formula & symmetry & system & theory & remark & result & experiment \\
\hline
rhombohedral PaHTe$_2$ & R3m, rhombohedral & - & r²SCAN+rVV10 & - & E$_{hull}$ 0.0 meV/atom; cohesion energy 4.47 eV atom⁻¹; volumetric mass density 7.96 g/cm^3; DFT+SOC formation energy -0.948 eV atom⁻¹ & - \\
Mg3Pd2CuIn3 & P-62m & - & DFT-r2SCAN & - & electric field gradient V$_{zz}$ at In 8.43 ×10²¹ V/m²; In-site field-gradient asymmetry parameter 0.40; size of the In NMR quadrupolar coupling C$_Q$ 157 MHz; maximum indium nuclear quadrupole resonance (NQR) frequency 25.9 MHz & - \\
monoclinic Gd$_2$NF$_3$ & C2/m, monoclinic & - & DFT-r2SCAN & - & closest Gd–N contact distance 2.26 Å; closest Gd–F contact distance 2.32 Å & - \\
FeSi-type RuGe & - & (111) surface, outermost layer Ru, subsurface 3 Ge, from the bulk band edges & DFT-HSE06 & - & surface electron affinity (EA) 4.07 eV & - \\
tetragonal LaAgAl$_6$ & P4/mmm, tetragonal & - & DFT-r2SCAN & - & real part of the dielectric function at 633 nm 3.8; imaginary part of the dielectric constant at a wavelength of 633 nm 25 & - \\
hexagonal Y$_3$Ni$_2$IrIn$_3$ & P$\bar{6}$2m, hexagonal & - & DFT-r2SCAN & - & ⟨q$_{Bader}$⟩(Y) 1.62 e; ⟨q$_{Bader}$⟩(Ni) -1.31 e; ⟨q$_{Bader}$⟩(Ir) -1.68 e; ⟨q$_{Bader}$⟩(In) -0.19 e & - \\
tetragonal Ta$_{14}$Ni & P4$_2$/mnm, tetragonal & - & DFT-r2SCAN & - & calculated band gap E$_g$ 0.00 eV & - \\
amorphous gallium-tellurium-selenium (12 at.% Ga, 14 at.% Te and 74 at.% Se) & - & - & r²SCAN with HSE06's shift & a learned potential made the glass & refractive index (1550 nm) 3.132 & - \\
LaYF6 & P42/m & - & r²SCAN+SOC & - & valence-band spin splitting Δ$_v$ 0.00 meV; valence-band linear Rashba/Dresselhaus spin-splitting coefficient 0.00 eV Å; spin-orbit-induced spin splitting in the conduction band 0.00 meV; conduction band spin splitting parameter α$_c$ 0.00 eV Å & - \\
tetragonal Cd$_2$CuZnO$_4$ & P$\bar{4}$2m, tetragonal & - & LDA+U & - & maximum local spin moment 0.633 μ_B & - \\
monoclinic Zn$_2$AlAsO$_6$ & C2/c, monoclinic & holes & r²SCAN+SOC & - & maximum PF/τ at 300 K 27 ×10¹⁰ W/(m K² s); maximum PF/τ at 600 K 32 ×10¹⁰ W/(m K² s); maximum PF/τ at 900 K 32 ×10¹⁰ W/(m K² s) & - \\
amorphous Hf54Sc25Zr21 oxide & - & - & r²SCAN+rVV10 & a learned potential made the glass; this method failed its lab check; its conductivities tend to be low & κ at 300 K in the Allen-Feldman model 0.911 W/(m·K); thermal diffusivity D at T = 300 K 0.353 mm²/s & - \\
monoclinic Fe$_5$Te$_8$ & C2/m, monoclinic & using the V$_5$Te$_8$ cell parameters & DFT-PBEsol & doubtful & mean density of states in a window of roughly ±0.4 eV centred on E$_F$ 1.017 states/eV per atom & - \\
Ba2Sc2O5 & Pnma & at 300 K & DFT-r2SCAN & - & lattice thermal conductivity along the a axis within a single 100 nm grain 2.5 W/(m·K); lattice thermal conductivity along the b axis within a single 100 nm grain 1.7 W/(m·K); grain-interior phonon thermal conductivity parallel to c at 100 nm grain size 2.0 W/(m·K) & - \\
hexagonal Ce$_3$CuGeS$_7$ & P6$_3$, hexagonal & T/K = 600 & DFT-r2SCAN & - & a-axis lattice thermal conductivity 1.1 W/(m·K); b-direction phonon thermal conductivity k$_{ph}$ 1.1 W/(m·K); c-axis phonon thermal conductivity k$_{ph}$ 1.4 W/(m·K) & - \\
La4YN5 & I4 & - & DFT-r2SCAN & - & E$_{hull}$ 31 meV/atom; cohesion energy 5.96 eV atom⁻¹; volumetric mass density 6.60 g/cm^3 & - \\
Mg2Zn2S3Te & P3m1 & - & SCAN+rVV10 & - & direction-averaged hole mass m$_h$ (harmonic mean) 0.440 m_e & - \\
monoclinic Ti$_5$Te$_8$ & C2/m, monoclinic & - & DFT-HSE06 & - & mean density of states in a window of roughly ±0.4 eV centred on E$_F$ 0.504 states/eV per atom & - \\
tetragonal Ca$_2$BeH$_2$F$_4$ & I$\bar{4}$2m, tetragonal & - & r²SCAN+rVV10 & - & magnetic moment per atom 0.00 μB per atom & - \\
CuHP2O6 & C2/c & - & r²SCAN+rVV10 & - & E$_{hull}$ 58 meV/atom; cohesion energy 4.87 eV atom⁻¹; volumetric mass density 3.24 g/cm^3 & - \\
cubic PtS$_2$ & Fd$\bar{3}$m, cubic & - & DFT-HSE06 & - & calculated smallest direct gap 2.20 eV; bandgap calculated with spin–orbit coupling (SOC) 2.09 eV; calculated direct band gap with SOC 2.23 eV & PtS2 (P-3m1): band gap = 0.95 eV \\
orthorhombic Co$_6$GaAl$_5$ & Cmmm, orthorhombic & - & DFT-r2SCAN & - & RMS atomic displacement (Al, a axis, 298 K) 0.062 Å; RMS atomic displacement (Al, b axis, 298 K) 0.062 Å; Al c-axis RMS displacement at 298 K 0.061 Å & - \\
Sc4MgRu & P4/mmm & - & DFT-r2SCAN & - & V/N 21.7 Å³ per atom & - \\
hexagonal TiAuZn$_4$ & P6/mmm, hexagonal & - & DFT-r2SCAN & - & bulk elastic modulus 118 GPa & - \\
cubic ordered In$_{0.125}$Ga$_{0.875}$Sb & F$\bar{4}$3m, cubic & - & r²SCAN+rVV10 & - & average linear thermal expansion coefficient at 1000 K 7.2 ×10⁻⁶ K⁻¹; average linear thermal expansion coefficient at 1300 K 7.3 ×10⁻⁶ K⁻¹ & - \\
rhombohedral ordered Mg$_{0.5}$Zn$_{0.5}$Se & R3m, rhombohedral & holes & HSE06+SOC & - & thermoelectric power at 900 K and a carrier density of 1e+18 cm⁻³ 702 uV/K; thermoelectric power at 900 K and a carrier density of 1e+19 cm⁻³ 504 uV/K; thermoelectric power at 900 K and a carrier density of 1e+20 cm⁻³ 311 uV/K; thermoelectric power at 900 K and a carrier density of 1e+21 cm⁻³ 144 uV/K & - \\
orthorhombic Pt$_3$CuAl & Cmcm, orthorhombic & - & DFT-r2SCAN & - & colour parameter L* 81; colour parameter a* 1; b* 5; CIELAB chroma 6 & - \\
tetragonal VFePd$_4$ & P4/mmm, tetragonal & - & DFT-r2SCAN & - & modulus of elasticity in shear 65.6 GPa; modulus of elasticity in tension 175 GPa; Poisson's ratio ν 0.33; volumetric mass density 10.3 g/cm^3; bulk modulus B 173 GPa; A$_U$ 0.94 & - \\
rhombohedral Rb$_4$ZnP$_2$ & R$\bar{3}$m, rhombohedral & - & MACE-MPA-0 (machine-learned potential) & - & frequency of the lowest Γ-point optical mode (negative values denote imaginary frequencies) 37.88 1/cm & - \\
tetragonal Dy$_5$Au$_2$Sb & I4/mcm, tetragonal & - & DFT-r2SCAN & - & real part of the dielectric function at 633 nm -3.4; imaginary part of the dielectric constant at a wavelength of 633 nm 13 & - \\
tetragonal ordered Ti$_3$In$_{0.75}$Al$_{0.25}$ & P4/mmm, tetragonal & - & DFT-r2SCAN & - & unscreened plasma frequency 2.64 eV; r.m.s. Fermi speed 2.59 ×10⁵ m/s; resistivity–mean free path product (ρλ) 20.0 ×10⁻¹⁶ Ω m²; minimum plasma frequency 2.17 eV; maximum Drude plasma frequency 2.85 eV; ρ$_{0λ}$ along the best axis 17.2 ×10⁻¹⁶ Ω m² & - \\
tetragonal LaRuGeN & P4/nmm, tetragonal & - & DFT-r2SCAN & metallic, and in good metals electrons carry most of the heat & κ$_e$ at 300 K (Wiedemann–Franz, PBEsol) 16 W/(m·K); K/G 2.49; longitudinal acoustic velocity 5.31 km s⁻¹; S-wave velocity V$_S$ 2.72 km s⁻¹; average sound velocity 3.05 km s⁻¹; Debye temp. 350 K; minimum lattice thermal conductivity κ$_{min}$ 0.89 W/(m·K) & - \\